Crystal; Symmetry; Case; Method; Remark; Result
Ca2GeO4; No. 62; p-type transport; r2SCAN + spin-orbit coupling; The holes are so heavy that they may hop rather than move in bands, which the calculation assumes; "S (300 K, doping 1e+18 cm⁻³) 720 μV/K; S (300 K, doping 1e+19 cm⁻³) 522 μV/K; S (300 K, doping 1e+20 cm⁻³) 324 μV/K; S (300 K, doping 1e+21 cm⁻³) 132 μV/K"
Ba2Ca2As2O; No. 139; p-type transport; r2SCAN + spin-orbit coupling; The undoped crystal's own electrons and holes change the coefficient by 10 μV/K or more up to 10¹⁸ per cm³ at 900 K, and the second set's often at heavier doping and lower temperature too. Those values hang on the gap, and on giving electrons and holes the same relaxation time. r2SCAN usually makes a gap too narrow. HSE06 gives these bands a gap of 0.97 eV; "S (300 K, doping 1e+18 cm⁻³) 379 μV/K; S (300 K, doping 1e+19 cm⁻³) 193 μV/K; S (300 K, doping 1e+20 cm⁻³) 69 μV/K; S (300 K, doping 1e+21 cm⁻³) 20 μV/K"
Be2Sn2As3P; No. 5; free carriers (electrons); HSE06 + spin-orbit coupling; -; "S (300 K, doping 1e+18 cm⁻³) -449 μV/K; S (300 K, doping 1e+19 cm⁻³) -255 μV/K; S (300 K, doping 1e+20 cm⁻³) -94 μV/K; S (300 K, doping 1e+21 cm⁻³) -51 μV/K"
half-Heusler NdPdBi; -; free carriers (electrons); hybrid DFT (HSE06); -; "S (300 K, doping 1e+18 cm⁻³) -562 μV/K; S (300 K, doping 1e+19 cm⁻³) -367 μV/K; S (300 K, doping 1e+20 cm⁻³) -175 μV/K; S (300 K, doping 1e+21 cm⁻³) -41 μV/K"
thortveitite-type Mg2As2O7; -; free carriers (electrons); HSE06 + spin-orbit coupling; -; "S (300 K, doping 1e+18 cm⁻³) -380 μV/K; S (300 K, doping 1e+19 cm⁻³) -191 μV/K; S (300 K, doping 1e+20 cm⁻³) -58 μV/K"
Cu2CdGeSe2S2; Fmm2; holes; r2SCAN + spin-orbit coupling; The undoped crystal's own electrons and holes change the coefficient by 10 μV/K or more up to 10¹⁸ per cm³ at 600 K and up to 10¹⁹ at 900 K, and the second set's often at heavier doping and lower temperature too. Those values, of which some even have their sign reversed, hang on the gap, and on giving electrons and holes the same relaxation time. r2SCAN usually makes a gap too narrow. HSE06 gives these bands a gap of 1.19 eV; "S (300 K, doping 1e+18 cm⁻³) 563 μV/K; S (300 K, doping 1e+19 cm⁻³) 370 μV/K; S (300 K, doping 1e+20 cm⁻³) 202 μV/K; S (300 K, doping 1e+21 cm⁻³) 75 μV/K"
IrSb2; No. 14; free carriers (electrons); r2SCAN + spin-orbit coupling; The undoped crystal's own electrons and holes change the coefficient by 10 μV/K or more up to 10¹⁸ per cm³ at 600 K and up to 10²⁰ at 900 K, and the second set's often at heavier doping and lower temperature too. Those values, of which some even have their sign reversed, hang on the gap, and on giving electrons and holes the same relaxation time. HSE06 gives these bands a gap of 0.81 eV; "S (300 K, doping 1e+18 cm⁻³) -617 μV/K; S (300 K, doping 1e+19 cm⁻³) -421 μV/K; S (300 K, doping 1e+20 cm⁻³) -234 μV/K; S (300 K, doping 1e+21 cm⁻³) -81 μV/K"
ordered inverse spinel Zn2SnO4; No. 91; free carriers (electrons); HSE06 + spin-orbit coupling; -; "S (300 K, doping 1e+18 cm⁻³) -321 μV/K; S (300 K, doping 1e+19 cm⁻³) -142 μV/K; S (300 K, doping 1e+20 cm⁻³) -38 μV/K"
CdIn2SnAs4; No. 121; free carriers (electrons); r2SCAN + spin-orbit coupling; The undoped crystal's own electrons and holes change the coefficient by 10 μV/K or more up to 10¹⁸ per cm³ at 600 K and up to 10¹⁸ at 900 K, and the second set's often at heavier doping and lower temperature too. Those values hang on the gap, and on giving electrons and holes the same relaxation time. r2SCAN usually makes a gap too narrow. HSE06 gives these bands a gap of 0.30 eV; "S (300 K, doping 1e+18 cm⁻³) -62 μV/K; S (300 K, doping 1e+19 cm⁻³) -34 μV/K"
PbTa2V2O11; No. 166; free carriers (electrons); HSE06 + spin-orbit coupling; -; "S (300 K, doping 1e+18 cm⁻³) -515 μV/K; S (300 K, doping 1e+19 cm⁻³) -320 μV/K; S (300 K, doping 1e+20 cm⁻³) -149 μV/K; S (300 K, doping 1e+21 cm⁻³) -88 μV/K"
Li2AuTl; No. 216; free carriers (electrons); r2SCAN + spin-orbit coupling; The undoped crystal's own electrons and holes change the coefficient by 10 μV/K or more up to 10²¹ per cm³ at 300 K, up to 10²¹ at 600 K and up to 10²¹ at 900 K, and the second set's often at heavier doping and lower temperature too. Those values hang on the overlap, and on giving electrons and holes the same relaxation time. r2SCAN can close a real gap. HSE06 gives these bands no gap; "S (300 K, doping 1e+18 cm⁻³) 0 μV/K; S (300 K, doping 1e+19 cm⁻³) 0 μV/K; S (300 K, doping 1e+20 cm⁻³) 0 μV/K; S (300 K, doping 1e+21 cm⁻³) 0 μV/K"
NaTl-type LiAl; -; p-type transport; HSE06 + spin-orbit coupling; -; "S (300 K, doping 1e+18 cm⁻³) -15 μV/K; S (300 K, doping 1e+19 cm⁻³) -15 μV/K; S (300 K, doping 1e+20 cm⁻³) -12 μV/K; S (300 K, doping 1e+21 cm⁻³) 18 μV/K"
CuHg2BS4; No. 82; free carriers (electrons); HSE06 + spin-orbit coupling; -; "S (300 K, doping 1e+18 cm⁻³) -271 μV/K; S (300 K, doping 1e+19 cm⁻³) -108 μV/K; S (300 K, doping 1e+20 cm⁻³) -32 μV/K"
weberite-type La3TaO7; Cmcm; electrons; r2SCAN + spin-orbit coupling; -; "S (300 K, doping 1e+18 cm⁻³) -636 μV/K; S (300 K, doping 1e+19 cm⁻³) -439 μV/K; S (300 K, doping 1e+20 cm⁻³) -246 μV/K; S (300 K, doping 1e+21 cm⁻³) -68 μV/K"
La4O4Se3; Amm2; electrons; r2SCAN + spin-orbit coupling; -; "S (300 K, doping 1e+18 cm⁻³) -476 μV/K; S (300 K, doping 1e+19 cm⁻³) -283 μV/K; S (300 K, doping 1e+20 cm⁻³) -129 μV/K; S (300 K, doping 1e+21 cm⁻³) -43 μV/K"
AgCuGa2O4; No. 187; p-type transport; r2SCAN + spin-orbit coupling; The undoped crystal's own electrons and holes change the coefficient by 10 μV/K or more up to 10¹⁹ per cm³ at 600 K and up to 10²⁰ at 900 K, and the second set's often at heavier doping and lower temperature too. Those values, of which some even have their sign reversed, hang on the gap, and on giving electrons and holes the same relaxation time. r2SCAN usually makes a gap too narrow. HSE06 gives these bands a gap of 1.64 eV; "S (300 K, doping 1e+18 cm⁻³) 799 μV/K; S (300 K, doping 1e+19 cm⁻³) 601 μV/K; S (300 K, doping 1e+20 cm⁻³) 402 μV/K; S (300 K, doping 1e+21 cm⁻³) 198 μV/K"